Simulation summary

| Crystal | Space group | Case | Theory | Result |
|---|---|---|---|---|
| copper gallium sulfide Cu5Ga2S7 | C2 | - | r2SCAN | volume 18.0 Å³ per atom |
| calcium rhodium silicide Ca2Rh3Si | P63/mmc | - | r2SCAN | electric field gradient Vzz at Ca 1.32 ×10²¹ V/m²; quadrupole asymmetry parameter for calcium 0.00; Ca quadrupolar coupling constant CQ (absolute value) 1.30 MHz; max. NQR freq. (Ca) 0.280 MHz; electric field gradient Vzz at Rh -9.60 ×10²¹ V/m²; quadrupole asymmetry parameter for rhodium 0.74 |
| gadolinium iridium oxide Gd2IrO6 | P212121 | - | r2SCAN | phonon contribution to the Helmholtz free energy (T = 50 K) 62 meV atom⁻¹; phonon contribution to the Helmholtz free energy (T = 100 K) 60 meV atom⁻¹; phonon contribution to the Helmholtz free energy (T = 200 K) 49 meV atom⁻¹; phonon contribution to the Helmholtz free energy (T = 298 K) 30 meV atom⁻¹; phonon contribution to the Helmholtz free energy (T = 600 K) -64 meV atom⁻¹; phonon contribution to the Helmholtz free energy (T = 1000 K) -244 meV atom⁻¹ |
| cesium magnesium scandium fluoride CsMgScF6 | Imma | - | r2SCAN | shear elastic modulus 32.4 GPa; Young's modulus 80.1 GPa; Poisson's ratio ν 0.24; mass density 3.57 g/cm3; inverse volume compressibility 50.2 GPa; universal anisotropy 0.05 |
| Ta-Pt-Sn compound TaPt9Sn2 | P4/mmm | - | r2SCAN | ħω_p (intraband, unscreened) 2.34 eV; smallest principal Drude plasma energy ħω_p 2.07 eV; lowest-energy plasmon 23.07 eV; solar absorptance of an opaque sample 43 %; fraction of daylight transmitted by a 10-nm-thick film 11 %; hyperbolic bandwidth 0.00 eV |
| C6H6N4O8 | P-1 | - | r2SCAN+rVV10 | stiffness coefficient c24 0.6 GPa; stiffness coefficient c25 -1.4 GPa; stiffness coefficient c26 1.6 GPa; stiffness coefficient c34 -0.3 GPa; stiffness coefficient c35 -0.6 GPa; stiffness coefficient c36 -3.1 GPa |
| Dy2GeO5 | C2/c | - | r2SCAN | highest polar LO phonon frequency 864 1/cm |
| BaS3SeSrTi | P21 | - | HSE06 | average nearest-neighbor distance for selenium atoms 2.380 Å |
| strontium lanthanum oxide Sr3La4O9 | Cc | mobile holes (h⁺) | r2SCAN + SOC | thermoelectric power (TEP) at room temperature with doping of 1e+18 per cubic centimetre 703 μV/K; thermoelectric power (TEP) at room temperature with doping of 1e+19 per cubic centimetre 505 μV/K; thermoelectric power (TEP) at room temperature with doping of 1e+20 per cubic centimetre 307 μV/K; thermoelectric power (TEP) at room temperature with doping of 1e+21 per cubic centimetre 115 μV/K |
| SrAl2Zn2Ga2 | R-3m | - | PET-OMat-S (machine-learned potential) | volume 20.6 Å³ per atom |
| Sc2Rh5InGe2 | P4/mbm | - | r2SCAN | volume 16.1 Å³ per atom |
| NbSeTe3W | P3m1 | - | r2SCAN+rVV10 | lowest optical phonon frequency at Γ (imaginary shown as negative) 21.14 1/cm |